Simulation summary

r2SCAN run on α-Ta₅Si₃ (No. 140) finished: unit cell volume = 504.3 Å³, number of atoms in the cell = 32
r2SCAN run on orthorhombic ordered AlP₀.₂As₀.₆Sb₀.₂ (No. 44) finished: cell volume = 471.9 Å³, number of atoms in the cell = 20, volume per atom = 23.59 Å³
r2SCAN run on cubic Ir₇Zn (No. 225) finished: unit cell volume (32 atoms) = 451.8 Å³
r2SCAN+D3(BJ) run on monoclinic CuSF (No. 12) (remark: doubtful) finished: unit-cell volume = 172.1 Å³, number of atoms in the cell = 12, volume per atom = 14.34 Å³
HSE06 run on orthorhombic Nb₂Mo₃Si (No. 65) finished: unit cell volume = 187.7 Å³, number of atoms in the cell = 12, volume per atom = 15.64 Å³
r2SCAN run on orthorhombic Mg₈Au₂Ga₃ (No. 65) finished: volume of the conventional unit cell (26 atoms) = 542.1 Å³
PET-MAD-S 1.6 (machine-learned potential) run on tetragonal InAl₂As₃ (No. 119) finished: cell volume (12 atoms) = 295.6 Å³
PBEsol run on orthorhombic ScNbO₄ (No. 36) finished: unit-cell volume = 302.3 Å³, number of atoms in the cell = 24, volume per atom = 12.60 Å³